Co$_5$Fe$_5$Mo$_2$Y (space group No. 2) by DFT-r2SCAN → total spin moment 19.92 μB/formula unit
NbTaIrO$_7$ (space group No. 8) by r²SCAN+rVV10 → magnetic moment per formula unit 0.13 μB